DFT results

Y5Ga (P4/mmm)
functional: SevenNet-0 (machine-learned potential)
unit-cell volume (Z = 1): 178.0 Å³

CsScSe2O6 (No. 166)
functional: PBE
unit cell volume (hexagonal axes, 30 atoms): 569.7 Å³

Pd2CeGe (No. 62)
functional: r2SCAN
unit-cell volume (16 atoms): 311.2 Å³

vanadium dioxide (No. 225)
functional: BEEF-vdW
cell volume (12 atoms): 108.4 Å³

A15 triniobium aluminide (No. 223)
functional: r²SCAN0
cell volume: 139.3 Å³
number of atoms in the cell: 8
volume per atom: 17.41 Å³

ordered Zn0.2Cd0.8Se0.4Te0.6 (No. 8)
functional: Stillinger-Weber (force field)
unit cell volume: 603.5 Å³
number of atoms in the cell: 20

Al5PSb4 (No. 160)
functional: PBEsol
unit cell volume (hexagonal axes): 823.5 Å³
number of formula units Z: 3

ordered Mg0.5Cd0.5Se (No. 122)
functional: r²SCAN+rVV10
conventional cell volume (16 atoms): 434.6 Å³

WGeSi (No. 65)
functional: rev-vdW-DF2
unit cell volume (Z = 4): 175.5 Å³

PtSnS2 (Pc)
functional: r²SCAN+rVV10
volume of the conventional unit cell: 507.8 Å³
number of atoms in the cell: 24
volume per atom: 21.16 Å³

SiGe (No. 186)
functional: PBEsol
unit-cell volume: 169.8 Å³
number of formula units Z: 4
volume per atom: 21.22 Å³

PtPdI8 (No. 80)
functional: r²SCAN+rVV10
unit cell volume (Z = 4): 1419 Å³